{"formula": "NbTiSi", "sg": "I4/mmm", "xc": "r²SCAN", "unit cell volume [Å³]": 189.0, "number of formula units Z": 4}
{"formula": "Sc₃Co₆P₅", "sg": "Pmmn", "xc": "r²SCAN", "unit cell volume (Z = 2) [Å³]": 358.1, "volume per atom [Å³]": 12.79}
{"formula": "La2Mn2O3S2", "sg": "I4/mmm", "xc": "GGA-PBEsol", "unit cell volume [Å³]": 288.8, "number of formula units Z": 2}
{"formula": "Nb6CoGa2", "sg": "P-62m", "xc": "r²SCAN", "unit cell volume (9 atoms) [Å³]": 149.8}
{"formula": "Sc4Zn3Al", "sg": "R-3m", "xc": "PET-MAD-S 1.6 (machine-learned potential)", "unit cell volume (hexagonal axes) [Å³]": 450.6, "number of atoms in the cell": 24}
{"formula": "Mn₃RuGaSb₅", "sg": "P3m1", "xc": "r2SCAN+rVV10", "unit cell volume [Å³]": 216.2, "number of atoms in the cell": 10}
{"formula": "Zr₂S₃Se", "sg": "Cm", "xc": "rVV10", "unit cell volume (12 atoms) [Å³]": 235.2}
{"formula": "Ca3Al2Ge2", "sg": "Immm", "xc": "r²SCAN", "unit cell volume [Å³]": 346.6, "number of atoms in the cell": 14}
{"formula": "CuGa₅Te₈", "sg": "P4̄2m", "xc": "r2SCAN+rVV10", "unit cell volume (Z = 1) [Å³]": 415.9, "volume per atom [Å³]": 29.71}
{"formula": "3R-ZrCl2", "sg": "R3m", "xc": "GGA-PBEsol", "unit cell volume (hexagonal axes) [Å³]": 202.0, "number of atoms in the cell": 9, "volume per atom [Å³]": 22.45}
{"formula": "B6NP5", "sg": "P3m1", "xc": "HSE", "unit cell volume [Å³]": 127.4, "number of atoms in the cell": 12, "volume per atom [Å³]": 10.62}
{"formula": "Ta₄InPbC₂", "sg": "Amm2", "xc": "GGA-PBEsol", "unit cell volume (16 atoms) [Å³]": 250.5}
{"formula": "HgSc₂Se₄", "sg": "Fd3̄m", "xc": "r²SCAN", "unit cell volume [Å³]": 1443, "number of formula units Z": 8}
{"formula": "Ta₂AlWN₂", "sg": "P2₁/m", "xc": "GGA-PBEsol", "unit cell volume [Å³]": 145.9, "number of atoms in the cell": 12, "volume per atom [Å³]": 12.15}
{"formula": "W₂S₃Se", "sg": "Pc", "xc": "r2SCAN+D3(BJ)", "unit cell volume [Å³]": 223.6, "number of formula units Z": 2, "volume per atom [Å³]": 18.64}
{"formula": "La₃Cu₄Sn₄", "sg": "I4̄3m", "xc": "SevenNet-l3i5 (machine-learned potential)", "unit cell volume [Å³]": 511.5, "number of formula units Z": 2, "volume per atom [Å³]": 23.25}
{"formula": "LiMn₃Co₂O₈", "sg": "Cm", "xc": "PBE+U", "unit cell volume [Å³]": 297.9, "number of atoms in the cell": 28, "volume per atom [Å³]": 10.64}
{"formula": "La₂Cu₃Si₅", "sg": "P4mm", "xc": "GGA-PBEsol", "unit cell volume (10 atoms) [Å³]": 168.9}
{"formula": "rutile SnO2", "sg": "P42/mnm", "xc": "GGA-PBE", "unit cell volume (6 atoms) [Å³]": 76.98}
{"formula": "BaSrLaNbO₆", "sg": "Cm", "xc": "SevenNet-0 (machine-learned potential)", "unit cell volume [Å³]": 322.8, "number of formula units Z": 2, "volume per atom [Å³]": 16.14}
{"formula": "BaCaAg₄Si₄", "sg": "Cmmm", "xc": "MACE-MPA-0 (machine-learned potential)", "unit cell volume (20 atoms) [Å³]": 421.5}
{"formula": "delafossite InCuO2", "sg": "R-3m", "xc": "GGA-PBE", "unit cell volume (hexagonal axes) [Å³]": 170.7, "number of atoms in the cell": 12}
{"formula": "TiC", "sg": "P6₃mc", "xc": "MACE-MPA-0 (machine-learned potential)", "unit cell volume (8 atoms) [Å³]": 95.83}
{"formula": "CuSbSe", "sg": "Pnma", "xc": "HSE", "unit cell volume [Å³]": 302.4, "number of atoms in the cell": 12}
{"formula": "CdZnSeTe", "sg": "R3m", "xc": "Stillinger-Weber (force field)", "unit cell volume (hexagonal axes) [Å³]": 336.9, "number of formula units Z": 3}
{"formula": "Cd₂SeO", "sg": "P4̄m2", "xc": "vdW-DF-cx", "unit cell volume (Z = 1) [Å³]": 84.52, "volume per atom [Å³]": 21.13}
{"formula": "Cs₂Hg₅Br₂Cl₁₀", "sg": "C2/m", "xc": "r2SCAN+rVV10", "unit cell volume (Z = 2) [Å³]": 1134}
{"formula": "AlBNP", "sg": "P3m1", "xc": "r2SCAN+rVV10", "unit cell volume [Å³]": 52.67, "number of atoms in the cell": 4}
{"formula": "Au₃Ag₆In₂", "sg": "C2/m", "xc": "r²SCAN", "unit cell volume [Å³]": 397.4, "number of formula units Z": 2}
{"formula": "Pb₃CdSe₄", "sg": "R3̄m", "xc": "r2SCAN+rVV10", "unit cell volume (hexagonal axes, 24 atoms) [Å³]": 653.8}
{"formula": "SrMg₃(CO₃)₄", "sg": "R32", "xc": "r²SCAN", "unit cell volume (hexagonal axes) [Å³]": 627.6, "number of formula units Z": 3}
{"formula": "MgInAlO₄", "sg": "R3m", "xc": "GGA-PBEsol", "unit cell volume (hexagonal axes) [Å³]": 235.1, "number of atoms in the cell": 21}